Calculations on TeSe$_2$ in P-3m1, no. 164 with r²SCAN+rVV10 yield a volume per atom of 27.4 Å^3/atom.
Calculations on PZT 50/50 (Pb$_2$ZrTiO$_6$) in I4mm, no. 107 with DFT (r2SCAN) yield a Fröhlich-model mass m* of valence-band holes of 0.58 mₑ and an electron effective mass in the Fröhlich model of 1.3 mₑ.
With DFT (r2SCAN), we obtain for Ca$_2$GeSi in Amm2, no. 38 a second-order elastic constant C$_{11}$ of 116 GPa, a second-order elastic constant C$_{12}$ of 28.2 GPa, a second-order elastic constant C$_{13}$ of 28.2 GPa, a second-order elastic constant C$_{22}$ of 104 GPa, a second-order elastic constant C$_{23}$ of 27.7 GPa and a second-order elastic constant C$_{33}$ of 100 GPa.
Calculations on SnHgSTe in P2/m, no. 10 with DFT-PBEsol yield a formation energy per atom of -0.19 eV per atom.
Calculations on a neutral vacancy on the Se sublattice (VSe) in Zn$_5$TeSe$_4$ in I-4m2, no. 119 (4f position, fractional coordinates 0, 0.5, 0.65, Se-rich chemical potential) with DFT (r2SCAN) yield a ΔE$_f$ of 3.84 eV.
With DFT (r2SCAN), we obtain for Zr$_3$Hf in P6$_3$/mmc, no. 194 a volume per atom of 23.2 Å^3/atom.
With DFT (r2SCAN), we obtain for Ca$_2$N$_2$F in C2/c, no. 15 (+1% biaxial strain parallel to (001)) a softest optical mode frequency at q = 0 (negative if unstable) of 143.2 cm^-1.
Calculations on CrMnBi$_2$O$_6$ in P1, no. 1 with r²SCAN+U yield a Curie temperature (Tc) of 48 K, a mean-field critical temperature of 76 K, a Weiss temperature of 73 K, a magnon bandwidth W of 23 meV, a spin-wave stiffness of 23 meV Å² and an A$_{exch}$ of 0.52 pJ/m.
With DFT (r2SCAN), we obtain for Rh$_3$Si$_7$ in Im-3m, no. 229 a solar absorptivity of the opaque material of 51 %, a T$_{vis}$ of a 10 nm film of 19 % and an average interband dielectric loss factor ε″ over the 800–2500 nm band of 9.5.
Calculations on U$_3$SrCs$_2$Se$_8$ in R3m, no. 160 with r²SCAN+rVV10 yield an effective density of states in the valence band at room temperature of 4.3e+20 cm^-3, an energy offset ΔE to the next same-spin valence band of 0.00 eV and an energy spacing ΔE between the α- and β-spin valence-band tops of 1.31 eV.
With r²SCAN+rVV10 with HSE06 band edges, we obtain for a vacancy on the Se sublattice (VSe) in chalcostibite-type copper antimony diselenide (Wyckoff position 4c at (0.12, 0.25, 0.32), growth conditions giving the defect its lowest formation energy) (remark: further charges may be stable) a formation energy ΔE$_f$ with the Fermi level at the center of the bandgap of 1.70 eV.
Calculations on AgTe$_5$ in Cmcm, no. 63 with r²SCAN+rVV10 yield a formation energy per atom of 0.00 eV per atom.